First-principles data

In$_{4}$Ga (P$\bar{1}$)
functional: DFT-PBEsol
unit cell volume: 241.3 Å³
number of formula units Z: 2
volume per atom: 24.13 Å³